At the r²SCAN+rVV10 level, TbH2I (space group R-3m) (remark: 4f levels left out) shows an energy above hull of 0.0 meV/atom, a density of 6.73 g/cm³ and a formation energy with spin-orbit coupling of -1.070 eV/atom.
According to DFT-r2SCAN, MgBeSi2P4 (space group I-4) (remark: signs depend on the cell's orientation) has an electrons' part of the Pockels coefficient (r63) of 2.01 pm/V, an electrons' part of the Pockels coefficient (r41) of 1.94 pm/V, an electrons' part of the Pockels coefficient (r13) of -0.37 pm/V and an electrons' part of the Pockels coefficient (r51) of -0.36 pm/V.
According to DFT-PBEsol, CdI2-type CoBr2 has an energy of formation of -0.27 eV/atom. In experiments on it, the formation enthalpy is -232.2 kJ/mol.
According to DFT-r2SCAN, MgAg6Au (space group P4/mmm) (remark: metallic, and in good metals electrons carry most of the heat) has a bulk over shear modulus of 3.48, a longitudinal sound speed of 3.67 km/s, a transverse sound speed of 1.67 km/s, a mean sound speed of 1.88 km/s, a Debye temperature of 217 K and a minimum lattice thermal conductivity of 0.58 W/(m K).
At the r²SCAN + spin-orbit coupling level, Ag2HgSiSeS3 (space group Cm) (remark: The undoped crystal's own electrons and holes change the coefficient by 10 μV/K or more up to 10¹⁸ per cm³ at 600 K and up to 10¹⁹ at 900 K, and the second set's often at heavier doping and lower temperature too. Those values, of which some even have their sign reversed, hang on the gap, and on giving electrons and holes the same relaxation time. r2SCAN usually makes a gap too narrow. HSE06 gives these bands a gap of 1.33 eV) shows a undoped Seebeck coefficient (600 K) of -383 μV/K and a undoped Seebeck coefficient (900 K) of -272 μV/K.
According to DFT-PBEsol, AlBN2 (space group P-4m2) (under biaxial strain of +3% in the (110) plane) has a hole mass (harmonic mean over directions) of 0.777 m_e, an energy relative to the unstrained cell of 20.08 meV/atom and a mean in-plane stress, positive in tension of 13.08 GPa.
At the HSE06 with spin-orbit coupling where it matters, averaged at 300 K, over all directions level, CdSnP2 chalcopyrite (carriers: holes) shows a mean hole mass in HSE06 of 0.44 mₑ.
At the r²SCAN + spin-orbit coupling level, holes in CsV3O8 (space group P21/m) (remark: The holes are so heavy that they may hop rather than move in bands, which the calculation assumes) shows a Seebeck coefficient at 300 K (doping 1e+18 per cm³) of 767 μV/K, a Seebeck coefficient at 300 K (doping 1e+19 per cm³) of 569 μV/K, a Seebeck coefficient at 300 K (doping 1e+20 per cm³) of 370 μV/K and a Seebeck coefficient at 300 K (doping 1e+21 per cm³) of 171 μV/K.